DFT results

VP4O12 in Pbcn by r2SCAN+U -> volume 14 Å³/atom
monoclinic PbHfCl$_6$ in C2, no. 5 by r2SCAN+rVV10 -> volume 30 Å³/atom
monoclinic BaSrCa$_5$Bi$_2$SiO$_6$ in Cm, no. 8 by r2SCAN meta-GGA -> volume 20 Å³/atom
rhombohedral Na$_2$ScReO$_6$ in R$\bar{3}$, no. 148 by r2SCAN meta-GGA -> volume 12 Å³/atom